V5Au in Cmmm, Ag substituting for Au, 1 in 4; r²SCAN+SOC; density of states within about 0.4 eV of the Fermi level 0.965 states/eV per atom
tetragonal AlMg$_{3}$Ba$_{2}$Ge$_{4}$ in P$\bar{4}$m2, substitutional As on the Ge site (site 1 of 3), 12.5% As-doped; vdW-DF-C09; density of states within about 0.4 eV of the Fermi level 0.210 states/eV per atom
trigonal Al$_{3}$Ga$_{5}$N$_{6}$As$_{2}$ in P3m1, substitutional S on the As site (next to 4 Ga), sublattice concentration 1/6; r²SCAN+SOC; density of states within about 0.4 eV of the Fermi level 0.074 states/eV per atom
triclinic Sn$_{2}$GeTe$_{4}$ in P$\bar{1}$, substitutional Al on the Sn site, sublattice concentration 1/10; SOGGA; density of states within about 0.4 eV of the Fermi level 0.386 states/eV per atom
6H-BaFeO3 in P63/mmc, Pb substituting for Fe (site 2 of 2), 1 in 6; r²SCAN+rVV10; density of states within about 0.4 eV of the Fermi level 0.162 states/eV per atom; spin polarisation near the Fermi level -77.06 %; net spin moment of the cell 18 μB; largest spin moment on one atom 3.763 μB
CaNbSn in I4/mmm; vdW-DF2; density of states within about 0.4 eV of the Fermi level 0.650 states/eV per atom
rhombohedral Ti$_{5}$Zr$_{3}$N$_{8}$ in R$\bar{3}$m, substitutional O on the N site (site 1 of 4), 4.17% O-doped; MS0; density of states within about 0.4 eV of the Fermi level 0.378 states/eV per atom
triclinic LuYB$_{2}$ in P$\bar{1}$; DFT-PBEsol; density of states within about 0.4 eV of the Fermi level 0.618 states/eV per atom; shear modulus (Hill average) 55.21 GPa; Young's modulus (Hill average) 132.8 GPa; highest zone-centre vibration of the computed cell 961.4 cm⁻¹; energy of mixing from YB and LuB in the Cmcm structure 5.811 meV/atom; Poisson's ratio (Hill average) 0.203
Au5Cu6Zn in Immm, Hg substituting for Au (site 2 of 3), 1 in 15; DFT-HSE06; density of states within about 0.4 eV of the Fermi level 0.235 states/eV per atom
orthorhombic Ru$_{2}$FeSc$_{3}$Si$_{3}$ in Amm2; DFT-r2SCAN; density of states within about 0.4 eV of the Fermi level 0.425 states/eV per atom; spin polarisation near the Fermi level -22.56 %; largest spin moment on one atom 1.402 μB
monoclinic Ni$_{8}$As$_{2}$P in C2/m; DFT-HSE06; density of states within about 0.4 eV of the Fermi level 0.293 states/eV per atom
trigonal Nb$_{3}$TiZr$_{2}$N$_{6}$ in P3m1, substitutional C on the N site (site 3 of 6), sublattice concentration 1/24; DFT-r2SCAN; density of states within about 0.4 eV of the Fermi level 0.354 states/eV per atom
tetragonal MnCaSb$_{2}$ in P4/nmm, neutral Sb vacancy (8-fold site), 32-site supercell; DFT-PBEsol (remark: not the ground state; doubtful: it relaxed to a cell whose proportions differ from the given one's by over 8%); density of states within about 0.4 eV of the Fermi level 0.747 states/eV per atom; spin polarisation near the Fermi level -9.39 %; net spin moment of the cell 25.76 μB; largest spin moment on one atom 3.287 μB
trigonal Al$_{4}$Mo$_{3}$Ti$_{5}$N$_{4}$ in P3m1; DFT-PBEsol; density of states within about 0.4 eV of the Fermi level 0.538 states/eV per atom
CrGeO4 in P-421m; TPSS; density of states within about 0.4 eV of the Fermi level 0.179 states/eV per atom; spin polarisation near the Fermi level 99.71 %; largest spin moment on one atom 2.040 μB
monoclinic B$_{3}$NPAs in Cm, neutral B vacancy (next to 2 N), 24-site supercell; WC; density of states within about 0.4 eV of the Fermi level 0.191 states/eV per atom
monoclinic Ni$_{2}$Pd$_{2}$VHf$_{2}$As$_{4}$ in Pm, substitutional Zn on the Pd site (10-fold site), sublattice concentration 1/6; DFT-r2SCAN; density of states within about 0.4 eV of the Fermi level 0.350 states/eV per atom; spin polarisation near the Fermi level 36.07 %; net spin moment of the cell 5.275 μB; largest spin moment on one atom 1.930 μB
NbRh in Pmma; AM05; density of states within about 0.4 eV of the Fermi level 0.907 states/eV per atom
tetragonal Ga$_{3}$V$_{5}$ in I$\bar{4}$m2, neutral Ga vacancy (next to 2 Ga and 10 V), 32-site supercell; WC; density of states within about 0.4 eV of the Fermi level 0.855 states/eV per atom
Sr3RuFe2S9 in P-3m1; SCAN+rVV10; density of states within about 0.4 eV of the Fermi level 0.560 states/eV per atom; spin polarisation near the Fermi level -37.27 %; largest spin moment on one atom 3.058 μB
monoclinic Ag$_{10}$Te$_{4}$SeS in C2; DFT-PBEsol; density of states within about 0.4 eV of the Fermi level 0.353 states/eV per atom; energy of mixing from Ag5Te2Se and Ag5Te2S in the C2/c structure -0.048 meV/atom
hexagonal Mg$_{3}$Fe$_{2}$Ce in P6/mmm; DFT-PBEsol (remark: doubtful); density of states within about 0.4 eV of the Fermi level 2.032 states/eV per atom; largest spin moment on one atom 2.445 μB
hexagonal GaZr$_{4}$GeC$_{2}$ in P$\bar{6}$m2, neutral Ge vacancy, 32-site supercell; BEEF-vdW; density of states within about 0.4 eV of the Fermi level 0.424 states/eV per atom
rhombohedral Zn$_{7}$S$_{3}$SeTe$_{3}$ in R3m; DFT-PBEsol; density of states within about 0.4 eV of the Fermi level 0.233 states/eV per atom
tetragonal Sn$_{4}$GaAg$_{3}$Ba$_{2}$ in P$\bar{4}$m2, substitutional Cd on the Ag site (4-fold site), sublattice concentration 1/12; r²SCAN+SOC; density of states within about 0.4 eV of the Fermi level 0.367 states/eV per atom
tetragonal CuZn$_{11}$Ca$_{2}$Ge$_{4}$ in I4/mmm; N12; density of states within about 0.4 eV of the Fermi level 0.240 states/eV per atom
Y2Cr2CSi2 in C2/m; HSE12s; density of states within about 0.4 eV of the Fermi level 0.307 states/eV per atom
trigonal NiWP in P31m; DFT-r2SCAN; density of states within about 0.4 eV of the Fermi level 0.557 states/eV per atom
monoclinic Tl$_{3}$AlNi$_{6}$Y$_{2}$ in C2/m, biaxial ε$_{∥}$ = +3%, (100) plane; vdW-DF-C09; density of states within about 0.4 eV of the Fermi level 0.879 states/eV per atom
tetragonal Al$_{2}$CuIr$_{2}$MnZr$_{2}$ in P$\bar{4}$m2; DFT-PBEsol; density of states within about 0.4 eV of the Fermi level 0.510 states/eV per atom
orthorhombic Al$_{2}$AgCo in Cmme; DFT-HSE06; density of states within about 0.4 eV of the Fermi level 0.120 states/eV per atom; highest zone-centre vibration of the computed cell 440.4 cm⁻¹
tetragonal In$_{4}$Pd$_{5}$Hf in P4/mmm, neutral In vacancy (next to 6 In and 8 Pd), 40-site supercell; r²SCAN+SOC; density of states within about 0.4 eV of the Fermi level 0.399 states/eV per atom